Simulation summary

According to PET-MAD-S 1.6 (machine-learned potential), Hg4SSeTe2 [I-42m] has a formation energy of -0.21 eV per atom.
According to r2SCAN+U+rVV10, KFeBr3 [Pnma] has a formation energy of -1.32 eV per atom.
At the r²SCAN level, Co2CuIn4 [C2/m] shows a formation energy of 0.20 eV per atom.
At the r²SCAN level, Sc14HfTi [Amm2] shows a formation energy of 0.03 eV per atom.
According to r²SCAN, Ti4BBi2 [I4/m] has a formation energy of -0.44 eV per atom.
At the r2SCAN+rVV10 level, AgBiSe2 [I41/amd] shows a formation energy of -0.28 eV per atom. In the lab, AgBiSe2 (P-3m1) shows a formation enthalpy of -94.1 kJ/mol (298 K, EMF).
At the r²SCAN level, CuHgCr4S8 [F-43m] shows a formation energy of -0.85 eV per atom.
At the r²SCAN level, Y2HfN3 [P-3m1] shows a formation energy of -1.97 eV per atom.
At the HSE06 level, K7In5Sb4O16 [P2] (remark: doubtful: it includes the strain energy of another functional's geometry) shows a formation energy of -1.28 eV per atom.
At the r²SCAN level, Li4CuTiSi2O9 [P4mm] shows a formation energy of -2.57 eV per atom.
According to r²SCAN, Rb2Co2PtS4 [Fmmm] has a formation energy of -0.80 eV per atom.
At the r2SCAN+rVV10 level, Tl2Pb3HgCl8 [R3m] shows a formation energy of -1.14 eV per atom.
According to r²SCAN, Cs3PdH7 [P4/mbm] has a formation energy of -0.28 eV per atom.
According to PBEsol, InAlBi2 [Amm2] has a formation energy of 0.09 eV per atom.
According to PBEsol, LaZrN2 [R-3m] has a formation energy of -1.70 eV per atom.
According to HSE06, Sn2STe3 [P-3m1] (remark: doubtful: it includes the strain energy of another functional's geometry) has a formation energy of 0.00 eV per atom.
According to r2SCAN+rVV10, SrPtBi2 [Cmcm] has a formation energy of -0.62 eV per atom.
According to PBEsol, In3GaAl2As6 [P3m1] has a formation energy of -0.27 eV per atom.
According to r²SCAN, Rb2Na2CeO4 [C2/m] has a formation energy of -2.17 eV per atom.
According to HSE06, Zn4SnGe3N8 [P1] has a formation energy of -0.18 eV per atom.
At the r2SCAN+rVV10 level, Fr2SnAs2 [Ibam] shows a formation energy of -0.55 eV per atom.
At the HSE06+D3(BJ) level, W2ReS3Se3 [Cm] (remark: doubtful: it includes the strain energy of another functional's geometry) shows a formation energy of -0.61 eV per atom.
At the r2SCAN+rVV10 level, Cu2HgSnTe2Se2 [C2] shows a formation energy of -0.23 eV per atom.
According to PBEsol, GdLuTi4Ir4 [P4/nmm] (superlattice period 2 + 2) has a formation energy of -0.76 eV per atom.
According to LDA, Ta5Nb5Mn2 [Pmmm] (superlattice period 1 + 1) (remark: doubtful: it includes the strain energy of another functional's geometry) has a formation energy of 0.01 eV per atom.
At the LDA level, Cs2SnBr4I2 [I4/mmm] shows a formation energy of -1.50 eV per atom.
At the r²SCAN level, SrMg2AsP [P3m1] (superlattice period 3 + 3) shows a formation energy of -1.15 eV per atom.
At the HSE06 level, BaAl [Cmcm] (remark: doubtful: it includes the strain energy of another functional's geometry) shows a formation energy of -0.16 eV per atom.
According to r²SCAN, V2Rh [Fd-3m] has a formation energy of -0.21 eV per atom.
According to r²SCAN, Na2NiPdH6 [Fm-3m] has a formation energy of -0.26 eV per atom.
According to r²SCAN, Ba2ScBiPb2O9 [Cmmm] has a formation energy of -2.04 eV per atom.
At the r²SCAN level, CaCoSi2 [Cmcm] shows a formation energy of -0.52 eV per atom.